K2NpO4 in I4/mmm was studied in hybrid DFT (HSE06), where its calculated band gap E<sub>g</sub> equals 3.60 eV. hexagonal Zr<sub>2</sub>Ir<sub>3</sub>Al in P6<sub>3</sub>/mmc was studied in DFT (r2SCAN), where its plasma energy equals 3.64 eV, its Fermi velocity v<sub>F</sub> (rms) equals 3.54 ×10⁵ m/s, its λ × ρ<sub>0</sub> equals 14.0 ×10⁻¹⁶ Ω m², its minimum plasma frequency equals 3.40 eV, its maximum Drude plasma frequency equals 4.07 eV and its ρλ along the most favorable axis equals 11.6 ×10⁻¹⁶ Ω m². triclinic Zn<sub>12</sub>Sn<sub>5</sub>Si<sub>7</sub>N<sub>24</sub> in P1 was studied in DFT (r2SCAN), where its V/N equals 11.5 Å3/atom. Within a dielectric-dependent hybrid + spin-orbit coupling, the La<sub>0.5</sub>Bi<sub>0.5</sub>InO<sub>3</sub>/LaIn<sub>0.5</sub>Lu<sub>0.5</sub>O<sub>3</sub> heterojunction (substrate: LaIn<sub>0.5</sub>Lu<sub>0.5</sub>O<sub>3</sub>(001)) (remark: this method failed a lab check: barrier for electrons) is found to have a band offset CBM(LaIn<sub>0.5</sub>Lu<sub>0.5</sub>O<sub>3</sub>) − CBM(La<sub>0.5</sub>Bi<sub>0.5</sub>InO<sub>3</sub>) of 1.618 eV. Within DFT (r2SCAN), orthorhombic TiCoIrPt in Pmmm is found to have a real relative permittivity (n² − k²) at 633 nm of 15 and an optical dielectric constant (imaginary part, 633 nm) of 37. amorphous In<sub>0.72</sub>Sn<sub>0.28</sub>O<sub>1.64</sub> was studied in r²SCAN+rVV10 (remark: a learned potential made the glass; this method failed its lab check; its conductivities tend to be low), where its Allen-Feldman thermal conductivity at 600 K equals 0.922 W/(m·K). Within r²SCAN + spin-orbit coupling, conduction electrons in tetragonal Ag<sub>2</sub>GaBSe<sub>4</sub> in I-4 is found to have a S (600 K, doping 1e+18 cm⁻³) of -328 uV/K, a S (600 K, doping 1e+19 cm⁻³) of -150 uV/K and a S (600 K, doping 1e+20 cm⁻³) of -48 uV/K. monoclinic Ga<sub>3</sub>AlN<sub>2</sub>Sb<sub>2</sub> in Pm was studied in DFT (PBEsol), where its V/N equals 18.1 Å3/atom. Within r²SCAN+rVV10 shifted to the HSE06 gap, monoclinic Rb<sub>3</sub>YPu<sub>2</sub>Se<sub>6</sub> in C2/m is found to have a refractive index at 589 nm normal to the ab plane of 2.14, an a-axis refractive index at 589 nm of 2.33 and a RI at 589 nm (along b) of 2.37. Within DFT (r2SCAN), w-boron nitride is found to have a r²SCAN energy gap without spin-orbit interaction of 5.75 eV. In the lab, BN (phase not stated) shows a band gap of 5.9 eV (298 K). Cu as a dilute alloying solute in cubic BaIrP in P2<sub>1</sub>3 was studied in DFT (r2SCAN) (remark: it replaces Ir), where its enthalpy of dissolution per solute atom at saturation equals 0.13 eV and its volume change of the host lattice equals -0.4 Å³ per solute atom. C16H18ClN3O in P-1 was studied in hybrid DFT (HSE06), where its calculated E<sub>g</sub>^dir equals 3.25 eV and its calculated fundamental gap including spin–orbit effects equals 3.25 eV. Within DFT (r2SCAN), tetragonal CaMgHgF<sub>6</sub> in P4<sub>2</sub>nm is found to have an absolute value of eQV_zz/h at the magnesium nucleus of 3.18 MHz and a highest-frequency Mg NQR line of 0.939 MHz. Within DFT (r2SCAN), orthorhombic Ca<sub>2</sub>Ga<sub>2</sub>O<sub>5</sub> in Ima2 is found to have a wavenumber of the most intense Raman band of 718 1/cm, a percentage of the total Raman spectral area in the strongest line of 33, a scattering efficiency per unit path length and solid angle of the strongest Raman peak of 41 ×10⁻⁹ per cm per sr, a Raman efficiency summed over all modes of 130 ×10⁻⁹ per cm per sr and an average electronic dielectric constant of 3.62. Within DFT (r2SCAN), GeSi6C in Amm2 (+1.5% uniaxial strain along [001]) is found to have a maximum distance from Ge to its first-shell neighbors of 2.370 Å and a mean lateral strain ε<sub>lat</sub> of -0.383 %. monoclinic K<sub>5</sub>BaNbP<sub>4</sub> in Cc was studied in hybrid DFT (HSE06), where its calculated band gap E<sub>g</sub> equals 1.83 eV. Mn2VBr6 in C2/m was studied in r²SCAN+U+rVV10, where its M<sub>tot</sub> (monolayer) equals 7 μB per formula unit, its single-layer thickness (outermost atoms, center to center) equals 3.05 Å, its single-layer strain on separation from the parent crystal equals 0.0 %, its stacking period per layer in the parent crystal equals 6.25 Å and its nearest atom-pair distance across the interlayer gap equals 3.89 Å. A neutral S vacancy (site 2 of 2) in La2S3 in C2/m (30-atom cell) was studied in hybrid DFT (HSE06), where its calculated largest energy gap near the Fermi level equals 1.772 eV, its calculated energy gap between occupied and unoccupied states equals 0.000 eV and its largest local magnetic moment (spin contribution) equals 0.129 μB. When undoped La2S3 (phase not stated) is measured, the band gap is 2.91 eV. tetragonal Ca<sub>2</sub>PtAu in P4/mmm was studied in TM (remark: doubtful), where its density of states within about 0.2 eV of the Fermi energy equals 0.403 states/eV per atom. Mg2Ni6B in Fm-3m was studied in DFT (r2SCAN), where its interband part of Im ε(ω) at a photon energy of 3 eV equals 8.4 and its interband part of Im ε(ω) at a photon energy of 5 eV equals 7.7. triclinic Pd<sub>2</sub>Pt<sub>2</sub>Cu<sub>5</sub> in P-1 was studied in DFT (r2SCAN), where its E<sub>f</sub> equals -0.12 eV atom⁻¹. Within r²SCAN+rVV10 shifted to the HSE06 gap, monoclinic C<sub>12</sub>H<sub>14</sub>Cl<sub>4</sub>CuF<sub>2</sub>N<sub>2</sub> in P2<sub>1</sub>/c is found to have a RI at 589 nm (along b) of 1.80, a principal refractive index at 589 nm (axis inclined 19° to c) of 1.81 and a refractive index for 589 nm light polarised at an angle of 27° to the a-axis of 1.84. Within HSE06 + spin-orbit coupling, tetragonal Hf<sub>2</sub>Ni<sub>2</sub>GaBi in I-42d is found to have an intrinsic a-axis conductivity normalised by the relaxation time τ at 300 K of 0.00082 ×10¹⁸ per Ω m s, an intrinsic a-axis conductivity normalised by the relaxation time τ at 600 K of 0.15 ×10¹⁸ per Ω m s, an intrinsic a-axis conductivity normalised by the relaxation time τ at 900 K of 1.1 ×10¹⁸ per Ω m s, a conductivity-to-relaxation-time ratio (undoped, c direction, 300 K) of 0.00037 ×10¹⁸ per Ω m s, a conductivity-to-relaxation-time ratio (undoped, c direction, 600 K) of 0.099 ×10¹⁸ per Ω m s and a conductivity-to-relaxation-time ratio (undoped, c direction, 900 K) of 0.86 ×10¹⁸ per Ω m s. Within DFT (r2SCAN), cubic HgRh<sub>2</sub>S<sub>4</sub> in Fd-3m is found to have an energy above hull (E<sub>hull</sub>) of 0.0 meV/atom, a cohesive energy of the solid of 3.85 eV atom⁻¹, a D<sub>calc</sub> of 6.67 g/cc and a ΔH<sub>f</sub> (incl. SOC) of -0.550 eV atom⁻¹.